Simulation summary

Pd<sub>2</sub>Ni<sub>5</sub> (space group Immm, orthorhombic)
functional: DFT (PBE)
unit cell volume (14 atoms): 172.0 Å³

Mg2TeS (space group R3m)
functional: r2SCAN+rVV10
conventional cell volume (hexagonal axes): 331.0 Å³
number of atoms in the cell: 12

KLaRu<sub>2</sub>O<sub>6</sub> (space group Amm2, orthorhombic)
functional: rev-vdW-DF2
conventional cell volume (Z = 2): 247.6 Å³

Al<sub>4</sub>TeSe<sub>2</sub>S (space group P3m1, trigonal)
functional: DFT-LDA
conventional cell volume: 196.9 Å³
number of atoms in the cell: 8

HfZr3Si2Ge2 (space group Pm)
functional: optB88-vdW
cell volume: 147.4 Å³
number of formula units Z: 1

In<sub>2</sub>BAl<sub>2</sub>P<sub>5</sub> (space group I-4m2, tetragonal)
functional: MACE-MPA-0 (machine-learned potential)
unit-cell volume: 418.9 Å³
number of formula units Z: 2

PbMgS2 (space group Pmmn)
functional: DFT (PBEsol)
unit cell volume (Z = 2): 179.4 Å³

Mg2Cd3S5 (space group R-3m)
functional: optB88-vdW
unit cell volume (hexagonal axes): 585.4 Å³
number of formula units Z: 3
volume per atom: 19.51 Å³

Sr2CdPbTe4 (space group P2/m)
functional: PET-OMAD-S (machine-learned potential)
cell volume V: 266.3 Å³
number of formula units Z: 1
volume per atom: 33.28 Å³

CsBeF<sub>3</sub> (space group Cmc2<sub>1</sub>, orthorhombic)
functional: r2SCAN0
volume of the conventional unit cell (20 atoms): 362.6 Å³

YMn2Si2 (space group Fmmm)
functional: SevenNet-l3i5 (machine-learned potential)
cell volume (Z = 4): 314.3 Å³

Mg<sub>3</sub>O(CN<sub>2</sub>)<sub>2</sub> (space group R3m, rhombohedral)
functional: r2SCAN meta-GGA
unit cell volume (hexagonal axes, 30 atoms): 336.9 Å³
volume per atom: 11.23 Å³

calcite-type GaBO3 (space group R-3c)
functional: PET-OMAD-S (machine-learned potential)
unit cell volume (hexagonal axes, Z = 6): 258.4 Å³

Ge5SSeTe3 (space group I4mm)
functional: PET-OMAD-S (machine-learned potential)
unit-cell volume: 478.7 Å³
number of atoms in the cell: 20

C<sub>13</sub>H<sub>10</sub>F<sub>2</sub>N<sub>2</sub>O<sub>3</sub> (space group P-1, triclinic)
functional: r2SCAN+rVV10
conventional cell volume: 584.4 Å³
number of formula units Z: 2

CdGaBiTe (space group R3m, rhombohedral)
functional: DFT-LDA
cell volume (hexagonal axes, 12 atoms): 384.0 Å³
volume per atom: 32.00 Å³